DFT results

Within GGA-PBEsol, Se_Cu in tetragonal CuBS₂ (space group I-42d, no. 122) (1 in 8) (remark: doubtful) is found to have a net magnetic moment of the simulation cell (spin only) of 0.333 μ_B and a maximum local spin moment of 0.108 μ_B. A neutral Gd-on-Ru antisite in Sr2GdRuO6 (space group P21/c) (40-atom cell) was studied in r²SCAN (remark: not the ground state), where its net magnetic moment of the simulation cell (spin only) equals 42 μ_B and its maximum local spin moment equals 6.741 μ_B. Within r²SCAN, Cd_Ga in orthorhombic Al₃Ga₂N₅ (space group Imm2, no. 44) (1 in 10) is found to have a net magnetic moment of the simulation cell (spin only) of 1 μ_B and a maximum local spin moment of 0.276 μ_B. F substituting for O (site 11 of 14) in La2Si2O7 (space group P1) (1 in 28) was studied in AM05 (remark: doubtful), where its net magnetic moment of the simulation cell (spin only) equals 0.334 μ_B and its maximum local spin moment equals 0.100 μ_B. P_O (4-fold site) in fergusonite NbLuO₄ (12.5% P) was studied in TM, where its net magnetic moment of the simulation cell (spin only) equals 1 μ_B and its maximum local spin moment equals 0.286 μ_B. Zn_Al in orthorhombic Al₄Ni₃Co (space group Cmmm, no. 65) (4.17% Zn) was studied in HISS (remark: doubtful), where its net magnetic moment of the simulation cell (spin only) equals 11.55 μ_B. Within r²SCAN+rVV10, Fe_Cd in rock-salt CdS (space group Fm-3m, no. 225) (1 in 27) (remark: doubtful: the moment doesn't fit the electron count, so bands are partly filled on this k-mesh) is found to have a net magnetic moment of the simulation cell (spin only) of 4.75 μ_B and a maximum local spin moment of 3.854 μ_B.